r²SCAN+rVV10 run on Ni4AlPSe4 (P-3m1, no. 164), without spin polarization finished: density = 5.92 g/cm³, cohesive energy = 4.28 eV/atom, states at Fermi level = 0.498 per eV per atom
DFT-r2SCAN run on Sc3IrAl3Si2 (P-62m, no. 189) finished: permittivity at 633 nm (ε1) = 13, permittivity at 633 nm (ε2) = 21
DFT-HSE06 run on Ca3SbBO3 (P63/mmc), Sb on O's site (remark: further charges may be stable) finished: transition level above valence band (+3/+2) = 0.14 eV, transition level below conduction band (+3/+2) = 2.75 eV, transition level above valence band (+2/+1) = 0.47 eV, transition level below conduction band (+2/+1) = 2.42 eV, transition level above valence band (+1/-1) = 2.12 eV, transition level below conduction band (+1/-1) = 0.78 eV
DFT-HSE06 run on amorphous Y2O3, Sc on Y's site (remark: this method missed its lab check; a learned potential made the glass; only 3 of 6 sites gave a value) finished: standard deviation over sites of the vertical level above valence band (charge +1 to 0) = 0.33 eV